Simulation summary

We ran r2SCAN with spin-orbit coupling, self-consistent on cubic Cs2FeAuF6 in Fm-3m and found that its magnetic anisotropy energy density K calculated self-consistently with r²SCAN is -0.18 MJ/m³ and its magnetocrystalline anisotropy energy (MAE) per magnetic atom from self-consistent r²SCAN calculations is -0.202 meV.